Computed values

DFT-r2SCAN run on rhombohedral ThSc2Fe9 (02-21) surface in R-3m finished: specific surface energy = 1.96 J/m^2
DFT-r2SCAN run on franklinite (ZnFe2O4), (210) facet finished: specific surface energy = 1.36 J/m^2
HSE03 run on hcp Ba (10-10) surface in P63/mmc, 11.3 Å thick (remark: doubtful: it includes the strain energy of another functional's geometry) finished: specific surface energy = 0.34 J/m^2
r²SCAN+rVV10 run on triclinic Sb3AsS4Br4 (101) surface in P1 finished: specific surface energy = 0.20 J/m^2